compound, symmetry, system, theory, 50% thermal conductivity accumulation frequency at 100 nm grain size [cm^-1], 90% thermal conductivity accumulation frequency at 100 nm grain size [cm^-1]
WSc2O6, No. 150, at T = 600 K, r²SCAN, 59, 226
GaPSe3S, P1, at 300 K, r2SCAN+rVV10, 47, 104
MnBaLiO3, No. 63, at T = 300 K, r2SCAN+U, 95, 383
Ba4Nb2TeO12, R3m, at 300 K, r²SCAN, 57, 229